Simulation summary

r²SCAN+rVV10 predicts that monoclinic TiSnS4 in P2/m has an elastic constant (C11) of 125 GPa, an elastic constant (C12) of 32.9 GPa, an elastic constant (C13) of 13.9 GPa, an elastic constant (C22) of 149 GPa, an elastic constant (C23) of 12.3 GPa and an elastic constant (C33) of 29.7 GPa.

r²SCAN predicts that rhombohedral Hf2Fe3Ge in R-3m has an elastic constant (C11) of 325 GPa, an elastic constant (C12) of 88.2 GPa, an elastic constant (C13) of 73.3 GPa, an elastic constant (C33) of 298 GPa, an elastic constant (C44) of 79.6 GPa and an elastic constant (C14) of 2.5 GPa.

r²SCAN predicts that monoclinic TiTa2Nb2 in C2/m has an elastic constant (C44) of 41.0 GPa, an elastic constant (C55) of 50.1 GPa, an elastic constant (C66) of 31.3 GPa, an elastic constant (C15) of -0.9 GPa, an elastic constant (C25) of -5.1 GPa and an elastic constant (C35) of -5.7 GPa.

r²SCAN gives orthorhombic TmPS in Pnma an elastic constant (C44) of 48.4 GPa, an elastic constant (C55) of 49.4 GPa and an elastic constant (C66) of 52.2 GPa.

r²SCAN+rVV10 predicts that triclinic C18H26CuN4O8S2 in P-1 has an elastic constant (C11) of 22.9 GPa, an elastic constant (C12) of 12.3 GPa, an elastic constant (C13) of 15.2 GPa, an elastic constant (C22) of 50.5 GPa, an elastic constant (C23) of 15.0 GPa and an elastic constant (C33) of 31.7 GPa.

r²SCAN gives ScSi2 in C2/m an elastic constant (C44) of 50.7 GPa, an elastic constant (C55) of 63.5 GPa, an elastic constant (C66) of 77.2 GPa, an elastic constant (C15) of -11.8 GPa, an elastic constant (C25) of 0.6 GPa and an elastic constant (C35) of -23.5 GPa.

r²SCAN predicts that Ba2Ag5GaAl4 in Amm2 has an elastic constant (C44) of 30.5 GPa, an elastic constant (C55) of 46.4 GPa and an elastic constant (C66) of 33.9 GPa.

r²SCAN predicts that Sr2GeSi in Amm2 has an elastic constant (C11) of 89.3 GPa, an elastic constant (C12) of 25.6 GPa, an elastic constant (C13) of 20.1 GPa, an elastic constant (C22) of 90.1 GPa, an elastic constant (C23) of 26.9 GPa and an elastic constant (C33) of 77.0 GPa.

r²SCAN+rVV10 predicts that orthorhombic YAlTe3 in Ama2 (remark: elastically unstable) has an elastic constant (C11) of 63.1 GPa, an elastic constant (C12) of 9.7 GPa, an elastic constant (C13) of 13.8 GPa, an elastic constant (C22) of 20.1 GPa, an elastic constant (C23) of 4.5 GPa and an elastic constant (C33) of 53.7 GPa.

r²SCAN+rVV10 predicts that monoclinic Hg2AsCl2 in C2/m has an elastic constant (C44) of 20.7 GPa, an elastic constant (C55) of 15.0 GPa, an elastic constant (C66) of 1.2 GPa, an elastic constant (C15) of 5.9 GPa, an elastic constant (C25) of 6.9 GPa and an elastic constant (C35) of 7.5 GPa.

r²SCAN predicts that beta-erbium dihydride has an elastic constant (C11) of 150 GPa, an elastic constant (C12) of 64.6 GPa and an elastic constant (C44) of 81.6 GPa.

r²SCAN gives BaPd2Ga2Al in Cmcm an elastic constant (C44) of 48.5 GPa, an elastic constant (C55) of 30.4 GPa and an elastic constant (C66) of 40.3 GPa.

r²SCAN gives monoclinic Ba3H2As4O14 in C2/c an elastic constant (C46) of 4.3 GPa.

r²SCAN gives Ni2Pt5B4 in C2/m an elastic constant (C11) of 334 GPa, an elastic constant (C12) of 152 GPa, an elastic constant (C13) of 139 GPa, an elastic constant (C22) of 228 GPa, an elastic constant (C23) of 116 GPa and an elastic constant (C33) of 253 GPa.

r²SCAN gives Tl2Ta2(HP5O16)(PO4)2 in P21/m an elastic constant (C44) of 15.3 GPa, an elastic constant (C55) of 24.6 GPa, an elastic constant (C66) of 12.2 GPa, an elastic constant (C15) of -5.1 GPa, an elastic constant (C25) of 5.1 GPa and an elastic constant (C35) of -12.7 GPa.

r²SCAN gives monoclinic Sr7Os4O19 in C2/m an elastic constant (C44) of 52.4 GPa, an elastic constant (C55) of 68.7 GPa, an elastic constant (C66) of 38.2 GPa and an elastic constant (C35) of 2.5 GPa.

r²SCAN+rVV10 predicts that monoclinic CaAgScTe3 in P21/m has an elastic constant (C11) of 57.5 GPa, an elastic constant (C12) of 24.8 GPa, an elastic constant (C13) of 39.2 GPa, an elastic constant (C22) of 91.9 GPa, an elastic constant (C23) of 33.9 GPa and an elastic constant (C33) of 59.6 GPa.

r²SCAN+rVV10 predicts that C26H36N4O8Zn in P-1 has an elastic constant (C45) of 1.9 GPa, an elastic constant (C46) of -3.2 GPa and an elastic constant (C56) of -4.2 GPa.

r²SCAN+rVV10 predicts that triclinic Rb3Pr3P4S16 in P-1 has an elastic constant (C45) of 1.2 GPa, an elastic constant (C46) of -0.6 GPa and an elastic constant (C56) of 6.6 GPa.

r²SCAN predicts that orthorhombic BaPtCd2 in Cmcm has an elastic constant (C44) of 18.7 GPa, an elastic constant (C55) of 34.5 GPa and an elastic constant (C66) of 24.3 GPa.

r²SCAN predicts that BiAuO2 in C2/m has an elastic constant (C44) of 19.8 GPa, an elastic constant (C55) of 19.4 GPa, an elastic constant (C66) of 5.5 GPa, an elastic constant (C15) of 14.3 GPa, an elastic constant (C25) of 6.4 GPa and an elastic constant (C35) of -2.9 GPa.

r²SCAN gives La7RhPt4 in Cm an elastic constant (C11) of 87.4 GPa, an elastic constant (C12) of 50.9 GPa, an elastic constant (C13) of 42.0 GPa, an elastic constant (C22) of 91.5 GPa, an elastic constant (C23) of 40.0 GPa and an elastic constant (C33) of 79.9 GPa.

r²SCAN gives cubic Hf2Co in Fd-3m an elastic constant (C11) of 218 GPa, an elastic constant (C12) of 103 GPa and an elastic constant (C44) of 54.6 GPa.

r²SCAN+U predicts that triclinic CrTi6O12 in P-1 has an elastic constant (C44) of 103 GPa, an elastic constant (C55) of 98.8 GPa, an elastic constant (C66) of 115 GPa, an elastic constant (C14) of -13.2 GPa, an elastic constant (C15) of 5.2 GPa and an elastic constant (C16) of 6.4 GPa.